Simulation summary

[r²SCAN] sodium orthothiostannate (Na4SnS4) in P-421c: maximum polar LO phonon wavenumber = 369 cm^-1
[r2SCAN and r2SCAN+rVV10] ordered Ga0.75Al0.25Se in P63mc: maximum polar LO phonon wavenumber = 418 cm^-1
[r²SCAN] Ga2Se2S in Cc: maximum polar LO phonon wavenumber = 349 cm^-1
[r²SCAN] layered perovskite lanthanum dititanate in P21: maximum polar LO phonon wavenumber = 822 cm^-1
[r²SCAN] Ag2GeO3 in P212121: maximum polar LO phonon wavenumber = 815 cm^-1
[r²SCAN] La3MgAlS7 in P63: maximum polar LO phonon wavenumber = 492 cm^-1
[r²SCAN] SrAl4Sb2O12 in I4/m: maximum polar LO phonon wavenumber = 860 cm^-1
[PBEsol+U] BaMnAsF in P4/nmm: maximum polar LO phonon wavenumber = 337 cm^-1
[r²SCAN] MoO3 in P-1: maximum polar LO phonon wavenumber = 1012 cm^-1
[r²SCAN] beta-BIBO in P21/c: maximum polar LO phonon wavenumber = 1453 cm^-1
[r2SCAN+U and HSE06] A-site-ordered spinel CuInCr4Se8: maximum polar LO phonon wavenumber = 288 cm^-1
[r²SCAN] YRhO3 in Pnma: maximum polar LO phonon wavenumber = 655 cm^-1
[r²SCAN] ilmenite NaBiO3 in R-3: maximum polar LO phonon wavenumber = 581 cm^-1
[r2SCAN+U and HSE06] Nd2CoPtO6 in P21/c: maximum polar LO phonon wavenumber = 658 cm^-1
[r2SCAN and HSE06] BaRuO4 in P21/c: maximum polar LO phonon wavenumber = 867 cm^-1
[r2SCAN and r2SCAN+rVV10] vacancy-ordered double perovskite cesium hexabromoplatinate(IV) in Fm-3m: maximum polar LO phonon wavenumber = 233 cm^-1
[r²SCAN] SrAlTaO5 in C2/c: maximum polar LO phonon wavenumber = 865 cm^-1
[PBEsol+U] monostrontium ruthenate (SrRuO3) in Cm: maximum polar LO phonon wavenumber = 732 cm^-1
[r²SCAN] ZnBeSi2N4 in I-4: maximum polar LO phonon wavenumber = 1045 cm^-1
[r²SCAN] Zn2NI in Pnma: maximum polar LO phonon wavenumber = 720 cm^-1
[r²SCAN] strontium hydride bromide (SrHBr) in P4/nmm: maximum polar LO phonon wavenumber = 1032 cm^-1
[r2SCAN and r2SCAN+rVV10] bismuth(III) iodide (BiI3) in P-31m: maximum polar LO phonon wavenumber = 151 cm^-1
[r2SCAN+U] La2MgNiO6 in C2/m: maximum polar LO phonon wavenumber = 703 cm^-1
[r2SCAN+U and HSE06] BaV3O8 in P-1: maximum polar LO phonon wavenumber = 966 cm^-1